Computed values

According to r²SCAN+rVV10, monoclinic Ga2AlAsTe3 (Cm) has a mass density of 5.21 g/cc, an energy relative to competing phases of 23 meV/atom and a cohesive energy (E_coh) of 3.34 eV per atom.
According to r2SCAN, hexagonal ScPdSn (P-62m) has a mass density of 7.69 g/cc, an energy relative to competing phases of -33 meV/atom, a cohesive energy (E_coh) of 4.67 eV per atom and a D(EF) of 0.28 per eV per atom.
According to r²SCAN+U, monoclinic Sm2CuFeO6 (P2_1/c) has a mass density of 7.53 g/cc and an energy relative to competing phases of 13 meV/atom.
According to r²SCAN+rVV10, tetragonal Rb2IrBr2Cl4 (I4/mmm) has a mass density of 4.48 g/cc.
According to r2SCAN, trigonal Hf15Ti16MnAl16 (P-3m1) has a mass density of 7.55 g/cc, an energy relative to competing phases of 36 meV/atom, a cohesive energy (E_coh) of 5.15 eV per atom and a D(EF) of 0.76 per eV per atom.
According to r2SCAN, hexagonal KNa3Hf2O6 (P6_3/mcm) has a mass density of 5.81 g/cc, an energy relative to competing phases of 92 meV/atom and a cohesive energy (E_coh) of 5.55 eV per atom.
At the r²SCAN+rVV10 level, Si0.77Zn0.23Ox glass (remark: a learned potential made the glass) shows a ρ of 2.653 g/cc, a Young's modulus of 60.755 GPa, a mean cation coordination number of 3.954, an average distance between bonded atoms of 1.697 angstrom and a formation energy relative to the pure elements of -2.709 eV per atom.
According to r²SCAN+rVV10, Zn4Sb3Te (I-42m) has a mass density of 5.72 g/cc, an energy relative to competing phases of 159 meV/atom, a cohesive energy (E_coh) of 2.22 eV per atom and a D(EF) of 0.51 per eV per atom.
According to r2SCAN, monoclinic SrRh3O6 (P2_1/m) has a mass density of 5.87 g/cc, an energy relative to competing phases of 39 meV/atom, a cohesive energy (E_coh) of 4.90 eV per atom and a D(EF) of 0.21 per eV per atom.
According to rev-vdW-DF2, orthorhombic RhW7S16 (Amm2) has a mass density of 7.27 g/cc, an energy relative to competing phases of 98 meV/atom and a D(EF) of 0.11 per eV per atom.
At the r²SCAN+rVV10 level, tetragonal SiAs4S4 (I-4) shows a mass density of 3.39 g/cc, an energy relative to competing phases of 74 meV/atom and a cohesive energy (E_coh) of 3.51 eV per atom.
At the r2SCAN level, LaAuAl (C2/m) shows a mass density of 7.920 g/cc, an average nearest-neighbor distance ⟨dNN⟩ of 2.753 angstrom, a length of lattice vector a of 10.78 angstrom, a unit-cell parameter b of 4.631 angstrom, a unit-cell parameter c of 6.172 angstrom and an angle β between the conventional lattice vectors a and c of 98.89 degrees.
According to r2SCAN, monoclinic SrZnGa2S5 (Cm) has a mass density of 3.59 g/cc, an energy relative to competing phases of 47 meV/atom and a cohesive energy (E_coh) of 3.88 eV per atom.
At the r2SCAN level, orthorhombic GdZn3 (Pnma) shows a mass density of 8.00 g/cc, an energy relative to competing phases of -2 meV/atom, a cohesive energy (E_coh) of 2.47 eV per atom and a D(EF) of 0.51 per eV per atom.
In experiments on Nb2N (hexagonal, P63/mmc), the density is 8.31 g/cm³ (theoretical density). At the r2SCAN level, β-Nb2N (P-31m) (no spin) shows a mass density of 8.21 g/cc, a cohesive energy (E_coh) of 6.94 eV per atom and a D(EF) of 0.374 per eV per atom.
At the a learned potential level, Te0.69Si0.17Sb0.14 glass shows a ρ of 5.039 g/cc, a number density of atoms of 27.618 atoms/nm³ and an average coordination of 2.656.
At the r2SCAN level, orthorhombic DyCo3Si2 (Imma) shows a mass density of 8.27 g/cc, an energy relative to competing phases of 21 meV/atom and a D(EF) of 0.26 per eV per atom.
According to r²SCAN+rVV10, Te0.89P0.11 glass (remark: a learned potential made the glass) has a ρ of 5.511 g/cc, a Young's modulus of 19.141 GPa, a mean coordination number ⟨r⟩ of 2.316, an average distance between bonded atoms of 2.763 angstrom and a formation energy relative to the pure elements of 0.144 eV per atom.
At the r2SCAN level, kappa-phase Hf9Re4B shows a mass density of 14.98 g/cc, an energy relative to competing phases of -24 meV/atom, a cohesive energy (E_coh) of 7.06 eV per atom and a D(EF) of 0.55 per eV per atom.
In the lab, NbS2 (phase not stated) shows a density of 4.4 g/cm³. At the r²SCAN+D3(BJ) level, monoclinic NbS2 (C2/m) shows a mass density of 4.506 g/cc, an average nearest-neighbor distance ⟨dNN⟩ of 2.472 angstrom and an average distance between Nb and its 2 nearest neighbours of 2.472 angstrom.
At the rev-vdW-DF2 level, hexagonal Ba3BiN (P6_3/mmc) shows a mass density of 6.31 g/cc and an energy relative to competing phases of -143 meV/atom.
At the r2SCAN level, tetragonal Sr3TiO5 (I4/mcm) shows a mass density of 4.77 g/cc, an energy relative to competing phases of 64 meV/atom and a cohesive energy (E_coh) of 5.90 eV per atom.
According to r2SCAN, monoclinic Sc3BiSe4S2 (P2_1/m) has a mass density of 5.194 g/cc, an average nearest-neighbor distance ⟨dNN⟩ of 2.675 angstrom, a length of lattice vector a of 11.21 angstrom, a unit-cell parameter b of 3.928 angstrom, a unit-cell parameter c of 11.22 angstrom and an angle β between the conventional lattice vectors a and c of 110.5 degrees.
According to r2SCAN, hexagonal Ti5Si3C (P6_3/mcm) has a mass density of 4.50 g/cc, an energy relative to competing phases of -9 meV/atom, a cohesive energy (E_coh) of 5.88 eV per atom and a D(EF) of 0.57 per eV per atom.
At the r2SCAN level, tetragonal SrAu2P2 (I4/mmm) shows a mass density of 8.996 g/cc, an average nearest-neighbor distance ⟨dNN⟩ of 2.614 angstrom, a length of lattice vector a of 4.493 angstrom, a unit-cell parameter c of 9.939 angstrom and an average distance from the Au site to its 4 nearest neighbors of 2.632 angstrom.
According to r2SCAN, Hf2VAl3 (R-3m) has a mass density of 7.80 g/cc, an energy relative to competing phases of -39 meV/atom, a cohesive energy (E_coh) of 5.18 eV per atom and a D(EF) of 0.26 per eV per atom.
At the r2SCAN level, orthorhombic ScTa2C3 (Immm) shows a mass density of 10.77 g/cc, an energy relative to competing phases of -10 meV/atom, a cohesive energy (E_coh) of 7.93 eV per atom and a D(EF) of 0.23 per eV per atom.
At the r2SCAN level, W7Ni (I4/mmm) shows a mass density of 18.09 g/cc, an average nearest-neighbor distance ⟨dNN⟩ of 2.710 angstrom, a length of lattice vector a of 4.455 angstrom, a unit-cell parameter c of 12.45 angstrom and an average distance from the W site to its first coordination shell of 2.882 angstrom.
At the r2SCAN level, NbFeB (P-62m) shows a mass density of 7.94 g/cc, an energy relative to competing phases of 62 meV/atom, a cohesive energy (E_coh) of 6.27 eV per atom and a D(EF) of 0.40 per eV per atom.
According to r²SCAN+rVV10, RuSi2O7 (P1) has a mass density of 3.50 g/cc, an energy relative to competing phases of 51 meV/atom and a cohesive energy (E_coh) of 5.79 eV per atom.
At the r²SCAN+rVV10 level, silicon yttrium oxynitride glass (Si0.61Y0.39O1.313N0.328) (remark: a learned potential made the glass) shows a ρ of 3.70 g/cc.
At the r²SCAN+rVV10 level, rhombohedral LaAgTeSe (R-3m) shows a mass density of 6.45 g/cc.